| compound | case | functional | remark | result |
|---|---|---|---|---|
| O0.4545Hf0.1818Si0.1818N0.1818 glass | substitutional Ge impurity at the Si site | DFT-HSE06 | this method failed its lab check in oxides; a learned potential made the glass | SD of the (0/-1) level above E_V over sites 0.32 eV; SD of the (-1/-2) level above E_V over sites 0.79 eV; SD of the (0/-2) level above E_V over sites 0.48 eV |
| O0.6Al0.4 glass | substitutional Ca impurity at the Al site | DFT-HSE06 | this method failed its lab check; a learned potential made the glass; the carrier often lies away from the defect | SD of the (0/-1) level above E_V over sites 0.35 eV |